Simulation summary

| Formula | Space group | Functional | Result |
|---|---|---|---|
| AlLiSi | No. 129 | RPBE+D3 | cell volume V 104.9 Å³; number of formula units Z 2 |
| YPt4In | F-43m | LDA | cell volume V 421.8 Å³; number of formula units Z 4 |
| Ta8CP3 | P422 | GAM | unit-cell volume (12 atoms) 170.5 Å³ |
| SnSiGe2 | Pmn21 | PET-OMat-S (machine-learned potential) | cell volume 205.8 Å³; number of atoms in the cell 8 |